Computed values

Compound  Symmetry  Functional  Remark  Result
CsCl-type PdMg  -  MACE-MPA-0 (machine-learned potential)  -  cell volume V (2 atoms) 32.13 Å³
Pd₂ThO₄  I4₁/a, tetragonal  DFT-r2SCAN  -  cell volume V 358.1 Å³; number of formula units Z 4
HfZrTa₂Si₂  Cm, monoclinic  vdW-DF-cx  -  cell volume V 205.7 Å³; number of formula units Z 2; volume per atom 17.14 Å³
HfZrFe₂Al₂  P6̄2m, hexagonal  DFT-PBEsol  -  cell volume V 274.5 Å³; number of atoms in the cell 18
CdBe₂S₃  I4̄m2, tetragonal  DFT (LDA)  -  cell volume V 200.9 Å³; number of atoms in the cell 12; volume per atom 16.74 Å³
Rh2FeAl  Fm-3m  DFT-r2SCAN  -  cell volume V (16 atoms) 213.1 Å³
Sn₃Si₂GeO₁₂  P2, monoclinic  rigid-ion Morse (force field)  -  cell volume V 310.4 Å³; number of atoms in the cell 18
LaRuIrAsP  C222₁, orthorhombic  MACE-MPA-0 (machine-learned potential)  doubtful: it relaxed to a cell whose proportions differ from the given one's by over 8%  cell volume V (Z = 4) 362.4 Å³; volume per atom 18.12 Å³
Ga3Sb2N  Cmc21  DFT-PBEsol  -  cell volume V (24 atoms) 505.8 Å³
Fe₃Co₈NiPd  Cm, monoclinic  EAM (force field)  -  cell volume V (26 atoms) 300.8 Å³
Pt2CuAg5  I4/mmm  HSE12  -  cell volume V (Z = 2) 259.9 Å³
LiCd₂AlS₄  P2₁, monoclinic  r2SCAN+rVV10  -  cell volume V 354.2 Å³; number of atoms in the cell 16; volume per atom 22.14 Å³
cubic perovskite potassium niobate  -  AM05  -  cell volume V 63.50 Å³; number of atoms in the cell 5
PbTiO3  Imma  BEEF-vdW  -  cell volume V (Z = 4) 252.8 Å³
Zr₃TeCl₇  P3m1, trigonal  r2SCAN+rVV10  -  cell volume V (11 atoms) 307.0 Å³
YGaI₄  C2/m, monoclinic  r2SCAN+rVV10  -  cell volume V (12 atoms) 478.8 Å³